Calculated properties

| compound | symmetry | method | result |
|---|---|---|---|
| Cu4Al2InBS8 | C2 | TPSS | unit cell volume (Z = 2) 581.1 Å³; volume per atom 18.16 Å³ |
| LaAlN2 | P4/nmm | r2SCAN+rVV10 | unit cell volume (8 atoms) 105.0 Å³; volume per atom 13.12 Å³ |
| RuAgF6 | P-31c | DFT (PBEsol) | unit cell volume (16 atoms) 240.6 Å³ |
| CdCu3S2Se2 | P3m1 | DFT (PBEsol) | unit cell volume (Z = 1) 158.7 Å³ |
| ordered PbS0.5Se0.5 | P2/m | DFT (PBEsol) | unit cell volume (12 atoms) 324.3 Å³ |
| Pd3PtSb4 | P2/m | OFR2 | volume of the unit cell (Z = 1) 162.7 Å³ |
| NaAlTe2 | R-3m | r2SCAN+rVV10 | cell volume (hexagonal axes, Z = 3) 320.5 Å³ |
| Zr2CAs | P63/mmc | hybrid DFT (HSE06) | unit cell volume 130.1 Å³; number of formula units Z 2; volume per atom 16.26 Å³ |
| ZrSiO4 | I-4m2 | rMS-RPBEl | unit cell volume 284.6 Å³; number of atoms in the cell 12; volume per atom 23.71 Å³ |
| VRu6Ir2 | Cmcm | DFT (r2SCAN) | cell volume 489.2 Å³; number of formula units Z 4 |
| Cu3CdGe4O8 | Pm | DFT (PBE) | volume of the conventional unit cell 275.8 Å³; number of atoms in the cell 16; volume per atom 17.24 Å³ |
| La2Au4AgPb | R-3m | PW91 | conventional cell volume (hexagonal axes, Z = 3) 556.4 Å³; volume per atom 23.18 Å³ |